Simulation summary

DFT-LDA gives SnGe (Cm, no. 8) a cell volume V of 326.0 Å³ and a number of formula units Z of 6.
r²SCAN gives Al₈RuFe₃ (P4₂/mnm, no. 136) a cell volume V (48 atoms) of 620.6 Å³.